Compound & Space group & Method & Elastic constant C$_{11}$ [GPa] & Elastic constant C$_{12}$ [GPa] & Elastic constant C$_{13}$ [GPa] & Elastic constant C$_{33}$ [GPa] & Elastic constant C$_{44}$ [GPa] & Elastic constant C$_{14}$ [GPa] \\
\hline
LaMgAuP$_{2}$ (lanthanum magnesium gold phosphide) & P3m1, #156 & DFT-r2SCAN & 155 & 47.9 & 43.5 & 126 & 30.4 & 4.4 \\